DFT-r2SCAN predicts that Ag2Ga2TeS3 (space group C2) (at 300 K) has a median heat-carrier MFP of 6.4 nm, a v_median of heat-carrying phonons of 1.5 km/s and a median heat-carrier lifetime of 4.6 ps.

DFT-r2SCAN predicts that Sr5ZnGa6S15 (space group Ama2) has a shortest Ga–S bond length of 2.21 Å, a shortest Zn–S bond length of 2.33 Å and a shortest Sr–S bond length of 2.89 Å.

DD-RSH-CAM gives CuC2N3 (space group Pnma) (+2% biaxial strain in the (001) plane) a theoretical lowest direct bandgap of 5.865 eV.

In the lab, LuH2 (Fm-3m) shows a Debye temperature of 361 K. vdW-DF3-opt2 gives fluorite-type LuH2 (space group Fm-3m) a longitudinal sound velocity of 4.32 km/s, a vT of 2.54 km/s and a θD of 381 K.

WC gives RuNi5Si6 (space group Pmm2) a mean density of states in a window of roughly ±0.4 eV centred on EF of 0.284 states/eV per atom.

r²SCAN with HSE06 band edges predicts that a Zn vacancy in ZnBeGe2N4 (space group I-4) (in equilibrium with the phases into which the crystal would decompose) has a ΔEf(q = +2) with the Fermi energy at the VBM of 4.53 eV, a ΔEf(q = -1) with the Fermi energy at the VBM of 6.42 eV and a ΔEf(q = -2) with the Fermi energy at the VBM of 8.18 eV.

DFT-r2SCAN predicts that LaIrGa (space group P-62m) has an electron occupation of the 5d subshell per lanthanum atom of 2.2, a centroid of the occupied La 5d PDOS (EF = 0) of -2.78 eV, an electron occupation of the 4f subshell per lanthanum atom of 0.2, a centroid of the occupied La 4f PDOS (EF = 0) of -1.87 eV, an electron occupation of the 5d subshell per iridium atom of 8.0 and a centroid of the occupied Ir 5d PDOS (EF = 0) of -2.41 eV.

DFT-HSE06 predicts that a C substitutional on Ga neighboring a F substitutional on N in wurtzite GaN (space group P6_3mc) (remark: the host may rearrange around C_Ga–F_N(-1); at or just beyond a band edge in HSE06) has a (0/-1) charge transition level above the VBM of 3.23 eV and a (0/-1) charge transition level below the CBM of -0.03 eV.

DFT-r2SCAN predicts that KBiCu2S3 (space group P-1) has a mean Bader effective charge QB of K of 0.83 e, a mean Bader effective charge QB of Bi of 1.11 e, a mean Bader effective charge QB of Cu of 0.46 e and a mean Bader effective charge QB of S of -0.96 e.

r²SCAN with HSE06 band edges predicts that a K vacancy in K3Cd2SbO6 (space group C2/m) (site 4g at 0 0.32 0, in the growth that favours it most) (remark: further charges may be stable) has a ΔEf(q = +1) with the Fermi energy at the VBM of 1.24 eV, a ΔEf(q = 0) with the Fermi energy at the VBM of 1.10 eV and a ΔEf(q = -1) with the Fermi energy at the VBM of 1.96 eV.

r²SCAN with spin–orbit coupling gives C18H20N8NiO2 (space group P-1) a valence-band spin-splitting energy of 0.00 meV, a coefficient α of the SOC-induced valence-band spin splitting of 0.00 eV Å, a spin splitting ΔCB of 0.00 meV and a k-linear conduction-band spin-splitting coefficient of 0.00 eV Å.

TASK gives LaNiO6Br (space group P312) (spins parallel) a net magnetic moment μ of 0.22 μ_B/atom.

DFT-r2SCAN gives Cs2LiVO4 (space group Cmc2_1) a mass density of 4.25 g/cc, a signed distance to the hull of all other phases (positive above) of -28 meV/atom and a crystal binding energy relative to isolated atoms of 4.82 eV per atom.

r²SCAN with HSE06's shift predicts that amorphous indium tin zinc oxide (Sn/(In+Sn+Zn) = 0.15, Zn/(In+Sn+Zn) = 0.06) (remark: a learned potential made the glass) has a RI at 633 nm of 2.170.

DFT-r2SCAN gives NbF (space group P2_1/c) a mass density of 4.98 g/cc, a signed distance to the hull of all other phases (positive above) of 95 meV/atom, a crystal binding energy relative to isolated atoms of 5.68 eV per atom and a Fermi-level density of states of 0.11 per eV per atom.

DFT-HSE06 predicts that BiMgO3 (space group R-3) has an electronic dielectric constant of 5.35, a RI of 2.31, a birefringence Δn of 0.002, a reflectance in the transparent region below the gap of 0.157 and an electronic polarizability volume of 9.51 Å³ per formula unit.